## Li₂Mn₂Te₃ [P3̄m1]
r2SCAN+rVV10 results
E(trial's own order) − E(lowest order found, collinear or not): 8.1 meV per magnetic atom
energy lowering due to spin noncollinearity with the structure frozen: 6.3 meV per magnetic atom
spin-spin angle θij of the nearest noncollinear pair: 120 °
energy gain of noncollinear order over the lowest collinear state: 6.8 meV per magnetic atom
noncoplanar stabilization energy relative to the most stable coplanar or collinear spin configuration: 0.0 meV per magnetic atom
stabilisation of the most favourable collinear or non-collinear magnetic structure with respect to FM: 91 meV per magnetic atom